| Formula | Symmetry | Case | lab value | Functional | Remark | Result |
|---|---|---|---|---|---|---|
| Ba2UO5 | Pnma, No. 62 | - | - | r2SCAN+U | - | density 6.99 g/cm³; energy above competing phases 46 meV/atom |
| Ir2CoNi | I4/mmm | Zn substituting for Co, 20% Zn | - | PBEsol | doubtful | net spin moment of the cell 2.729 μB |
| TaMoN | P4/nmm, No. 129 | -2% axial strain in the [001] direction | unstrained TaMoN (Z phase, filled θ-CuTi type, P4/nmm): a = 3.081, c = 7.8 Å | r2SCAN | - | lattice constant a 3.096 Å; lattice constant c 7.673 Å; density 13.14 g/cm³; mean distance to the nearest neighbour 2.175 Å; shortest distance from N to its first shell of neighbours 2.156 Å; longest distance from N to its first shell of neighbours 2.223 Å |
| Rh5Pt4Ga4 | I4/m, No. 87 | - | - | r2SCAN | - | absorption of a small sphere in water (400 to 700 nm) 14 μm²/μm³; absorption of a small sphere in water (700 to 1350 nm) 3.7 μm²/μm³ |
| IrZnGa2 | Cmcm, No. 63 | - | - | r2SCAN | - | mean Bader charge (Ir) -1.20 e; mean Bader charge (Zn) 0.46 e; mean Bader charge (Ga) 0.37 e |
| Ti4MnAu3 | P4/mmm | - | - | r2SCAN | - | volume 16.0 Å³/atom |
| Nb7Fe6B8 | P6/m, No. 175 | - | - | r2SCAN | - | bulk modulus 233 GPa |
| FeN2 (iron dinitride) | Pnnm, No. 58 | - | - | r2SCAN | - | rms displacement along one axis at 298 K (Fe) 0.052 Å; rms displacement along one axis at 298 K (N) 0.059 Å |
| HfZrCo4B4 | P4/mmm, No. 123 | - | - | r2SCAN | - | width of hyperbolic range 0.00 eV; mean interband ε2 from 800 to 2500 nm 18 |
| ScPd6Cu5 | Cmmm, No. 65 | - | - | r2SCAN | - | reflectance (450 nm) 56 %; reflectance (550 nm) 59 %; reflectance (633 nm) 60 %; reflectance (650 nm) 61 % |
| (110)-oriented NbS2Cl2 surface | C2/m, No. 12 | outermost layer Cl, subsurface S, from the bulk band edges | - | r2SCAN+rVV10 | - | surface electron affinity 4.60 eV |
| Pt2TiO6 | P4_2/mnm, No. 136 | temperature: 300, mass of: Pt, mass: 47.9 | - | Boltzmann equation in r2SCAN+U, with Pt's mass set to 47.9 | - | mean lattice thermal conductivity at 300 K by the Boltzmann equation in r2SCAN+U, with one element's mass changed 31.80 W/(m K); lattice thermal conductivity in its best direction at 300 K by the Boltzmann equation in r2SCAN+U, with one element's mass changed 37.56 W/(m K); lattice thermal conductivity in its worst direction at 300 K by the Boltzmann equation in r2SCAN+U, with one element's mass changed 28.92 W/(m K); ratio of the best direction's lattice thermal conductivity to the worst's at 300 K by the Boltzmann equation in r2SCAN+U, with one element's mass changed 1.30; mean lattice thermal conductivity with one isotope of each element at 300 K by the Boltzmann equation in r2SCAN+U, with one element's mass changed 32.24 W/(m K); mean width of the phonons, as a share of their frequency, at 300 K by the Boltzmann equation in r2SCAN+U, with one element's mass changed 0.74 % |
| PrBi2O4Cl | P4/mmm | - | - | r2SCAN | - | electrons per atom (filled shells, O 2p) 4.9; band centre from the valence band top (filled shells, O 2p) -1.94 eV; electrons per atom (filled shells, Cl 3p) 5.6; band centre from the valence band top (filled shells, Cl 3p) -1.67 eV |
| LuNiAl2 | Cmcm | on the lattice of LuNiIn2 | - | r2SCAN | - | mean distance to the nearest neighbour 2.624 Å; mean distance from the Al site to its 12 nearest neighbours 3.034 Å |
| film of Pm-3m YZn (111) on P-3m1 NiTe2 (0001) | - | - | - | r2SCAN+rVV10 | - | work of separation 2.19 J/m²; shortest distance across 2.66 Å; contact potential -2.06 eV |
| KFeSSe | P2, No. 3 | neutral Fe vacancy (V_Fe) (site 2 of 2), periodic cell with 48 atoms | - | LDA | - | net spin moment of the cell 4 μB; largest spin moment on one atom 3.136 μB |